Simulation summary

DFT (r2SCAN) run on Np₃Si₂ (space group P4/mbm) finished: density of states at the Fermi level with spin-orbit coupling = 0.94 per eV per atom
r²SCAN+rVV10 run on La₄Sb₂TeS (space group Imma) finished: density of states at the Fermi level with spin-orbit coupling = 0.40 per eV per atom
r²SCAN+rVV10 run on Sc2ZrTe4 (space group C2/m) finished: density of states at the Fermi level with spin-orbit coupling = 0.23 per eV per atom
DFT (r2SCAN) run on HfZrTi₂As₂ (space group I4mm) finished: density of states at the Fermi level with spin-orbit coupling = 0.45 per eV per atom